DFT results

formula & symmetry & case & method & interstitial hydrogen's donor level below the conduction-band bottom, by HSE06 [eV] & defect's acceptor level by HSE06, above the valence-band top [eV] & defect's deepest level by HSE06, from the nearer band edge [eV] & formation energy of interstitial H⁺ at the valence-band top, from H2 gas, by HSE06 [eV] \\
\hline
MoO3 & P-62m & H interstitial defect & the study of a defect in HSE06 (with r²SCAN's lattice and size correction) & 0.46 & 2.91 & 0.46 & -2.58 \\